compound & symmetry & theory & result \\
\hline
Li4PbSnO6 & C2 & r2SCAN & minimum Sn–O interatomic distance 2.07 angstrom; minimum Li–O interatomic distance 2.12 angstrom; minimum Pb–O interatomic distance 2.17 angstrom \\
Li3Mn2Cl8 & C2/m & r2SCAN+U & minimum Mn–Cl interatomic distance 2.34 angstrom; minimum Li–Cl interatomic distance 2.49 angstrom \\
C12H16Br2N2Na2O7S2 & C2 & r2SCAN+rVV10 & minimum Na–O interatomic distance 2.37 angstrom \\
C6H20FeN14O8 & P-1 & r2SCAN+rVV10 & minimum O–H interatomic distance 0.97 angstrom; minimum C–H interatomic distance 1.08 angstrom; minimum C–N interatomic distance 1.30 angstrom; distance between nearest nitrogen atoms 1.31 angstrom; minimum Fe–O interatomic distance 2.08 angstrom \\
SrHgZn2F8 & I-4 & r2SCAN & minimum Zn–F interatomic distance 1.92 angstrom; minimum Hg–F interatomic distance 2.39 angstrom; minimum Sr–F interatomic distance 2.45 angstrom \\
Ta4Nb3Pd & P4/mmm & r2SCAN & minimum Ta–Nb interatomic distance 2.81 angstrom; minimum Ta–Pd interatomic distance 2.83 angstrom \\
La2Pt4AuSi3 & P-4m2 & r2SCAN & minimum Pt–Si interatomic distance 2.34 angstrom; minimum Pt–Au interatomic distance 2.65 angstrom; minimum La–Pt interatomic distance 3.21 angstrom \\
MoCo2Rh & Cmcm & r2SCAN & minimum Mo–Co interatomic distance 2.52 angstrom; minimum Co–Rh interatomic distance 2.55 angstrom \\
MgMn2AlGe2 & P4mm & r2SCAN & minimum Mn–Ge interatomic distance 2.56 angstrom; minimum Mg–Ge interatomic distance 2.61 angstrom; minimum Al–Ge interatomic distance 2.63 angstrom \\
Ba2CuMgCr2F14 & C2/c & r2SCAN+U & minimum Cr–F interatomic distance 1.89 angstrom; minimum Cu–F interatomic distance 1.90 angstrom; minimum Mg–F interatomic distance 2.06 angstrom; minimum Ba–F interatomic distance 2.64 angstrom \\
Cs2MoBr2Cl4 & I4/mmm & r2SCAN+U+rVV10 & minimum Mo–Cl interatomic distance 2.39 angstrom; minimum Mo–Br interatomic distance 2.59 angstrom; minimum Cs–Br interatomic distance 3.66 angstrom \\
Rb2ZnPt2O6 & C2/m & r2SCAN & minimum Pt–O interatomic distance 2.04 angstrom; minimum Zn–O interatomic distance 2.12 angstrom; minimum Rb–O interatomic distance 2.81 angstrom \\
Sr2AgGa3Sn4 & P-4m2 & r2SCAN & minimum Ga–Sn interatomic distance 2.65 angstrom; minimum Ag–Sn interatomic distance 2.82 angstrom; minimum Sr–Ag interatomic distance 3.54 angstrom \\
Sr5TaN5 & Pbcm & r2SCAN & minimum Ta–N interatomic distance 1.94 angstrom; minimum Sr–N interatomic distance 2.51 angstrom \\
K2Li2US4 & C2/m & r2SCAN & minimum Li–S interatomic distance 2.42 angstrom; minimum U–S interatomic distance 2.71 angstrom; minimum K–S interatomic distance 3.29 angstrom \\
Y2PtCu3Ge4 & P-4m2 & r2SCAN & minimum Cu–Ge interatomic distance 2.34 angstrom; minimum Pt–Ge interatomic distance 2.49 angstrom; minimum Y–Ge interatomic distance 3.14 angstrom \\